DFT results

Task: estimate the HSE06 + spin-orbit coupling result for mobile holes (h⁺) in Sr2Sb2O2S3 (No. 12).
Answer: thermopower at 900 K for a doping level of 1e+18 cm⁻³ 628 uV/K, thermopower at 900 K for a doping level of 1e+19 cm⁻³ 430 uV/K, thermopower at 900 K for a doping level of 1e+20 cm⁻³ 243 uV/K and thermopower at 900 K for a doping level of 1e+21 cm⁻³ 100 uV/K

Task: estimate the HSE06 + spin-orbit coupling result for mobile holes (h⁺) in Sn3In4O12 (No. 1) (remark: The holes are so heavy that they may hop rather than move in bands, which the calculation assumes).
Answer: thermopower at 900 K for a doping level of 1e+18 cm⁻³ 870 uV/K, thermopower at 900 K for a doping level of 1e+19 cm⁻³ 671 uV/K, thermopower at 900 K for a doping level of 1e+20 cm⁻³ 473 uV/K and thermopower at 900 K for a doping level of 1e+21 cm⁻³ 275 uV/K

Q: What does r2SCAN+U + spin-orbit coupling give for mobile electrons in NiBaF6 (No. 166)?
A: The thermopower at 900 K for a doping level of 1e+18 cm⁻³ is -882 uV/K, the thermopower at 900 K for a doping level of 1e+19 cm⁻³ is -683 uV/K, the thermopower at 900 K for a doping level of 1e+20 cm⁻³ is -485 uV/K and the thermopower at 900 K for a doping level of 1e+21 cm⁻³ is -285 uV/K.

Q: What does HSE06 + spin-orbit coupling give for mobile electrons in Sr2GeS4 (No. 11)?
A: The thermopower at 900 K for a doping level of 1e+18 cm⁻³ is -682 uV/K, the thermopower at 900 K for a doping level of 1e+19 cm⁻³ is -485 uV/K, the thermopower at 900 K for a doping level of 1e+20 cm⁻³ is -291 uV/K and the thermopower at 900 K for a doping level of 1e+21 cm⁻³ is -124 uV/K.

Q: What does r2SCAN + spin-orbit coupling give for holes in ZrSiS (P4/nmm) (remark: The undoped crystal's own electrons and holes change the coefficient by 10 μV/K or more up to 10²⁰ per cm³ at 300 K, up to 10²¹ at 600 K and up to 10²¹ at 900 K, and the second set's often at heavier doping and lower temperature too. Those values hang on the overlap, and on giving electrons and holes the same relaxation time. r2SCAN can close a real gap)?
A: The thermopower at 900 K for a doping level of 1e+18 cm⁻³ is 20 uV/K, the thermopower at 900 K for a doping level of 1e+19 cm⁻³ is 21 uV/K, the thermopower at 900 K for a doping level of 1e+20 cm⁻³ is 27 uV/K and the thermopower at 900 K for a doping level of 1e+21 cm⁻³ is 58 uV/K.

Task: estimate the r2SCAN + spin-orbit coupling result for mobile holes (h⁺) in beta-BaHfP2O8 (remark: The holes are so heavy that they may hop rather than move in bands, which the calculation assumes).
Answer: thermopower at 900 K for a doping level of 1e+18 cm⁻³ 894 uV/K, thermopower at 900 K for a doping level of 1e+19 cm⁻³ 696 uV/K, thermopower at 900 K for a doping level of 1e+20 cm⁻³ 497 uV/K and thermopower at 900 K for a doping level of 1e+21 cm⁻³ 299 uV/K

Task: estimate the r2SCAN + spin-orbit coupling result for mobile electrons in AuNaF4 (No. 140).
Answer: thermopower at 900 K for a doping level of 1e+18 cm⁻³ -840 uV/K, thermopower at 900 K for a doping level of 1e+19 cm⁻³ -642 uV/K, thermopower at 900 K for a doping level of 1e+20 cm⁻³ -444 uV/K and thermopower at 900 K for a doping level of 1e+21 cm⁻³ -244 uV/K

Q: What does r2SCAN + spin-orbit coupling give for mobile electrons in TiNaCsO3 (No. 63)?
A: The thermopower at 900 K for a doping level of 1e+18 cm⁻³ is -744 uV/K, the thermopower at 900 K for a doping level of 1e+19 cm⁻³ is -546 uV/K, the thermopower at 900 K for a doping level of 1e+20 cm⁻³ is -348 uV/K and the thermopower at 900 K for a doping level of 1e+21 cm⁻³ is -157 uV/K.

Task: estimate the r2SCAN + spin-orbit coupling result for mobile holes (h⁺) in TlNa3O2 (No. 62).
Answer: thermopower at 900 K for a doping level of 1e+18 cm⁻³ 773 uV/K, thermopower at 900 K for a doping level of 1e+19 cm⁻³ 575 uV/K, thermopower at 900 K for a doping level of 1e+20 cm⁻³ 376 uV/K and thermopower at 900 K for a doping level of 1e+21 cm⁻³ 177 uV/K

Q: What does HSE06 + spin-orbit coupling give for holes in Na2CdSn (P63/mmc)?
A: The thermopower at 900 K for a doping level of 1e+18 cm⁻³ is 4 uV/K, the thermopower at 900 K for a doping level of 1e+19 cm⁻³ is 7 uV/K, the thermopower at 900 K for a doping level of 1e+20 cm⁻³ is 34 uV/K and the thermopower at 900 K for a doping level of 1e+21 cm⁻³ is 73 uV/K.

Task: estimate the r2SCAN + spin-orbit coupling result for mobile holes (h⁺) in MgSe (No. 160).
Answer: thermopower at 900 K for a doping level of 1e+18 cm⁻³ 746 uV/K, thermopower at 900 K for a doping level of 1e+19 cm⁻³ 548 uV/K, thermopower at 900 K for a doping level of 1e+20 cm⁻³ 351 uV/K and thermopower at 900 K for a doping level of 1e+21 cm⁻³ 171 uV/K

Q: What does r2SCAN + spin-orbit coupling give for mobile holes (h⁺) in ZnCd7Te8 (No. 216) (remark: The undoped crystal's own electrons and holes change the coefficient by 10 μV/K or more up to 10¹⁸ per cm³ at 900 K, and the second set's often at heavier doping and lower temperature too. Those values hang on the gap, and on giving electrons and holes the same relaxation time. r2SCAN usually makes a gap too narrow. HSE06 gives these bands a gap of 1.32 eV)?
A: The thermopower at 900 K for a doping level of 1e+18 cm⁻³ is 609 uV/K, the thermopower at 900 K for a doping level of 1e+19 cm⁻³ is 426 uV/K, the thermopower at 900 K for a doping level of 1e+20 cm⁻³ is 235 uV/K and the thermopower at 900 K for a doping level of 1e+21 cm⁻³ is 84 uV/K.

Q: What does HSE06 + spin-orbit coupling give for mobile holes (h⁺) in Mg2SiO4 (No. 164)?
A: The thermopower at 900 K for a doping level of 1e+18 cm⁻³ is 809 uV/K, the thermopower at 900 K for a doping level of 1e+19 cm⁻³ is 611 uV/K, the thermopower at 900 K for a doping level of 1e+20 cm⁻³ is 413 uV/K and the thermopower at 900 K for a doping level of 1e+21 cm⁻³ is 220 uV/K.

Task: estimate the r2SCAN + spin-orbit coupling result for mobile electrons in B20 OsSi (remark: The undoped crystal's own electrons and holes change the coefficient by 10 μV/K or more up to 10¹⁸ per cm³ at 300 K, up to 10²⁰ at 600 K and up to 10²¹ at 900 K, and the second set's often at heavier doping and lower temperature too. Those values, of which some even have their sign reversed, hang on the gap, and on giving electrons and holes the same relaxation time. HSE06 gives these bands a gap of 0.77 eV).
Answer: thermopower at 900 K for a doping level of 1e+18 cm⁻³ 39 uV/K, thermopower at 900 K for a doping level of 1e+19 cm⁻³ 28 uV/K, thermopower at 900 K for a doping level of 1e+20 cm⁻³ -75 uV/K and thermopower at 900 K for a doping level of 1e+21 cm⁻³ -217 uV/K

Q: What does r2SCAN + spin-orbit coupling give for mobile holes (h⁺) in Al2SnO7B2 (No. 155) (remark: The holes are so heavy that they may hop rather than move in bands, which the calculation assumes)?
A: The thermopower at 900 K for a doping level of 1e+18 cm⁻³ is 827 uV/K, the thermopower at 900 K for a doping level of 1e+19 cm⁻³ is 629 uV/K, the thermopower at 900 K for a doping level of 1e+20 cm⁻³ is 430 uV/K and the thermopower at 900 K for a doping level of 1e+21 cm⁻³ is 227 uV/K.

Task: estimate the r2SCAN + spin-orbit coupling result for mobile holes (h⁺) in SnHgCu2Te3S (No. 8) (remark: The undoped crystal's own electrons and holes change the coefficient by 10 μV/K or more up to 10²⁰ per cm³ at 300 K, up to 10²⁰ at 600 K and up to 10²⁰ at 900 K, and the second set's often at heavier doping and lower temperature too. Those values, of which some even have their sign reversed, hang on the overlap, and on giving electrons and holes the same relaxation time. r2SCAN can close a real gap. HSE06 gives these bands a gap of 0.25 eV).
Answer: thermopower at 900 K for a doping level of 1e+18 cm⁻³ -22 uV/K, thermopower at 900 K for a doping level of 1e+19 cm⁻³ -14 uV/K, thermopower at 900 K for a doping level of 1e+20 cm⁻³ 60 uV/K and thermopower at 900 K for a doping level of 1e+21 cm⁻³ 117 uV/K

Task: estimate the HSE06 + spin-orbit coupling result for mobile holes (h⁺) in Cu2SiSeS2 (No. 44).
Answer: thermopower at 900 K for a doping level of 1e+18 cm⁻³ 656 uV/K, thermopower at 900 K for a doping level of 1e+19 cm⁻³ 473 uV/K, thermopower at 900 K for a doping level of 1e+20 cm⁻³ 276 uV/K and thermopower at 900 K for a doping level of 1e+21 cm⁻³ 101 uV/K

Task: estimate the r2SCAN + spin-orbit coupling result for mobile holes (h⁺) in BiP3O9 (No. 14).
Answer: thermopower at 900 K for a doping level of 1e+18 cm⁻³ 736 uV/K, thermopower at 900 K for a doping level of 1e+19 cm⁻³ 538 uV/K, thermopower at 900 K for a doping level of 1e+20 cm⁻³ 340 uV/K and thermopower at 900 K for a doping level of 1e+21 cm⁻³ 146 uV/K

Task: estimate the r2SCAN + spin-orbit coupling result for mobile holes (h⁺) in Mo2WTe6 (No. 156) (remark: The undoped crystal's own electrons and holes change the coefficient by 10 μV/K or more up to 10¹⁸ per cm³ at 600 K and up to 10¹⁹ at 900 K, and the second set's often at heavier doping and lower temperature too. Those values hang on the gap, and on giving electrons and holes the same relaxation time. r2SCAN usually makes a gap too narrow. HSE06 gives these bands a gap of 0.87 eV).
Answer: thermopower at 900 K for a doping level of 1e+18 cm⁻³ 70 uV/K, thermopower at 900 K for a doping level of 1e+19 cm⁻³ 308 uV/K, thermopower at 900 K for a doping level of 1e+20 cm⁻³ 193 uV/K and thermopower at 900 K for a doping level of 1e+21 cm⁻³ 129 uV/K

Task: estimate the r2SCAN + spin-orbit coupling result for holes in příbramite (CuSbSe2) (Pnma) (remark: The undoped crystal's own electrons and holes change the coefficient by 10 μV/K or more up to 10¹⁸ per cm³ at 600 K and up to 10²⁰ at 900 K, and the second set's often at heavier doping and lower temperature too. Those values, of which some even have their sign reversed, hang on the gap, and on giving electrons and holes the same relaxation time. r2SCAN usually makes a gap too narrow).
Answer: thermopower at 900 K for a doping level of 1e+18 cm⁻³ -253 uV/K, thermopower at 900 K for a doping level of 1e+19 cm⁻³ 69 uV/K, thermopower at 900 K for a doping level of 1e+20 cm⁻³ 360 uV/K and thermopower at 900 K for a doping level of 1e+21 cm⁻³ 184 uV/K

Q: What does r2SCAN + spin-orbit coupling give for holes in Bi2O2(SO4) (C2/c)?
A: The thermopower at 900 K for a doping level of 1e+18 cm⁻³ is 751 uV/K, the thermopower at 900 K for a doping level of 1e+19 cm⁻³ is 553 uV/K, the thermopower at 900 K for a doping level of 1e+20 cm⁻³ is 356 uV/K and the thermopower at 900 K for a doping level of 1e+21 cm⁻³ is 168 uV/K.

Task: estimate the r2SCAN + spin-orbit coupling result for mobile electrons in SnCa2Te3 (No. 71).
Answer: thermopower at 900 K for a doping level of 1e+18 cm⁻³ -640 uV/K, thermopower at 900 K for a doping level of 1e+19 cm⁻³ -446 uV/K, thermopower at 900 K for a doping level of 1e+20 cm⁻³ -251 uV/K and thermopower at 900 K for a doping level of 1e+21 cm⁻³ -62 uV/K

Q: What does HSE06 + spin-orbit coupling give for holes in CuN3 (I41/amd)?
A: The thermopower at 900 K for a doping level of 1e+18 cm⁻³ is 692 uV/K, the thermopower at 900 K for a doping level of 1e+19 cm⁻³ is 494 uV/K, the thermopower at 900 K for a doping level of 1e+20 cm⁻³ is 301 uV/K and the thermopower at 900 K for a doping level of 1e+21 cm⁻³ is 143 uV/K.

Q: What does r2SCAN + spin-orbit coupling give for mobile electrons in Bi2TmO4I (No. 123)?
A: The thermopower at 900 K for a doping level of 1e+18 cm⁻³ is -474 uV/K, the thermopower at 900 K for a doping level of 1e+19 cm⁻³ is -280 uV/K and the thermopower at 900 K for a doping level of 1e+20 cm⁻³ is -111 uV/K.

Task: estimate the r2SCAN + spin-orbit coupling result for mobile holes (h⁺) in johachidolite AlCaB3O7.
Answer: thermopower at 900 K for a doping level of 1e+18 cm⁻³ 841 uV/K, thermopower at 900 K for a doping level of 1e+19 cm⁻³ 642 uV/K, thermopower at 900 K for a doping level of 1e+20 cm⁻³ 444 uV/K and thermopower at 900 K for a doping level of 1e+21 cm⁻³ 246 uV/K

Task: estimate the HSE06 + spin-orbit coupling result for mobile electrons in SnSrF6 (No. 225).
Answer: thermopower at 900 K for a doping level of 1e+18 cm⁻³ -587 uV/K, thermopower at 900 K for a doping level of 1e+19 cm⁻³ -390 uV/K, thermopower at 900 K for a doping level of 1e+20 cm⁻³ -201 uV/K and thermopower at 900 K for a doping level of 1e+21 cm⁻³ -62 uV/K

Task: estimate the r2SCAN + spin-orbit coupling result for mobile electrons in B1 TmSb (remark: The undoped crystal's own electrons and holes change the coefficient by 10 μV/K or more up to 10²⁰ per cm³ at 300 K, up to 10²¹ at 600 K and up to 10²¹ at 900 K, and the second set's often at heavier doping and lower temperature too. Those values hang on the overlap, and on giving electrons and holes the same relaxation time. r2SCAN can close a real gap. In the DFT code and without spin-orbit coupling, HSE06 gives these bands no gap).
Answer: thermopower at 900 K for a doping level of 1e+18 cm⁻³ -18 uV/K, thermopower at 900 K for a doping level of 1e+19 cm⁻³ -19 uV/K, thermopower at 900 K for a doping level of 1e+20 cm⁻³ -20 uV/K and thermopower at 900 K for a doping level of 1e+21 cm⁻³ -27 uV/K

Q: What does r2SCAN + spin-orbit coupling give for holes in AsTeS2 (P1) (remark: The undoped crystal's own electrons and holes change the coefficient by 10 μV/K or more up to 10¹⁸ per cm³ at 900 K, and the second set's often at heavier doping and lower temperature too. Those values hang on the gap, and on giving electrons and holes the same relaxation time. r2SCAN usually makes a gap too narrow. HSE06 gives these bands a gap of 1.45 eV)?
A: The thermopower at 900 K for a doping level of 1e+18 cm⁻³ is 459 uV/K, the thermopower at 900 K for a doping level of 1e+19 cm⁻³ is 504 uV/K, the thermopower at 900 K for a doping level of 1e+20 cm⁻³ is 309 uV/K and the thermopower at 900 K for a doping level of 1e+21 cm⁻³ is 115 uV/K.

Q: What does r2SCAN + spin-orbit coupling give for mobile electrons in SnS2 (No. 227)?
A: The thermopower at 900 K for a doping level of 1e+18 cm⁻³ is -631 uV/K, the thermopower at 900 K for a doping level of 1e+19 cm⁻³ is -434 uV/K, the thermopower at 900 K for a doping level of 1e+20 cm⁻³ is -241 uV/K and the thermopower at 900 K for a doping level of 1e+21 cm⁻³ is -86 uV/K.

Q: What does r2SCAN + spin-orbit coupling give for mobile holes (h⁺) in HgMgSeS (No. 160) (remark: The undoped crystal's own electrons and holes change the coefficient by 10 μV/K or more up to 10¹⁸ per cm³ at 900 K, and the second set's often at heavier doping and lower temperature too. Those values hang on the gap, and on giving electrons and holes the same relaxation time. r2SCAN usually makes a gap too narrow. HSE06 gives these bands a gap of 1.12 eV)?
A: The thermopower at 900 K for a doping level of 1e+18 cm⁻³ is 191 uV/K, the thermopower at 900 K for a doping level of 1e+19 cm⁻³ is 461 uV/K, the thermopower at 900 K for a doping level of 1e+20 cm⁻³ is 280 uV/K and the thermopower at 900 K for a doping level of 1e+21 cm⁻³ is 121 uV/K.

Task: estimate the r2SCAN + spin-orbit coupling result for mobile electrons in Ca3N2 (No. 12).
Answer: thermopower at 900 K for a doping level of 1e+18 cm⁻³ -513 uV/K, thermopower at 900 K for a doping level of 1e+19 cm⁻³ -319 uV/K, thermopower at 900 K for a doping level of 1e+20 cm⁻³ -158 uV/K and thermopower at 900 K for a doping level of 1e+21 cm⁻³ -94 uV/K

Q: What does r2SCAN + spin-orbit coupling give for mobile electrons in ZnLa2O4 (No. 12)?
A: The thermopower at 900 K for a doping level of 1e+18 cm⁻³ is -566 uV/K, the thermopower at 900 K for a doping level of 1e+19 cm⁻³ is -369 uV/K, the thermopower at 900 K for a doping level of 1e+20 cm⁻³ is -182 uV/K and the thermopower at 900 K for a doping level of 1e+21 cm⁻³ is -39 uV/K.